YbFe2Si2 in I4/mmm was studied in DFT-r2SCAN, where its volume of the conventional unit cell equals 152.8 Å³, its number of atoms in the cell equals 10 and its volume per atom equals 15.28 Å³.

ScAlO3 in R32 was studied in SevenNet-l3i5 (machine-learned potential), where its volume of the conventional unit cell (hexagonal axes, 30 atoms) equals 310.1 Å³ and its volume per atom equals 10.34 Å³.

Within DFT-PBEsol, Ga8As3Sb5 in P3m1 is found to have a volume of the conventional unit cell (16 atoms) of 421.1 Å³ and a volume per atom of 26.32 Å³.

Ba2Pd6Cd11 in R-3m was studied in DFT-r2SCAN, where its volume of the conventional unit cell (hexagonal axes) equals 1208 Å³ and its number of formula units Z equals 3.

Within DFT-r2SCAN, AlSi in Pmma is found to have a volume of the conventional unit cell of 581.8 Å³ and a number of formula units Z of 16.

AgSiBO4 in R-3m was studied in r²SCAN+rVV10, where its volume of the conventional unit cell (hexagonal axes, 42 atoms) equals 477.5 Å³.

Within PW91, YP2 in P6/mmm is found to have a volume of the conventional unit cell of 56.85 Å³ and a number of atoms in the cell of 3.

PdPt2Zn4 in I4/mmm was studied in DFT-r2SCAN, where its volume of the conventional unit cell (14 atoms) equals 216.2 Å³.

Within r²SCAN+rVV10, Cs3Cu3As2 in R-3m is found to have a volume of the conventional unit cell (hexagonal axes, Z = 3) of 706.2 Å³.

W3ZrS7Te in P3m1 was studied in GFN1-xTB (tight binding) (remark: doubtful: it relaxed to a cell whose proportions differ from the given one's by over 8%), where its volume of the conventional unit cell equals 219.2 Å³, its number of atoms in the cell equals 12 and its volume per atom equals 18.27 Å³.

Hg3Cu7 in C2/m was studied in DFT-r2SCAN, where its volume of the conventional unit cell (20 atoms) equals 288.1 Å³.

BaFe12O19 in P63/mmc was studied in LAK, where its volume of the conventional unit cell (64 atoms) equals 711.7 Å³.